Y3Zr2N4 [P-3m1] / r²SCAN+rVV10 / Zr–N nearest-neighbor distance: 2.30 Å / Y–N nearest-neighbor distance: 2.40 Å
BiInTeO6 [P-31c], 300 K / r2SCAN / frequency at 50% cumulative lattice thermal conductivity: 55 1/cm / frequency at 90% cumulative lattice thermal conductivity: 254 1/cm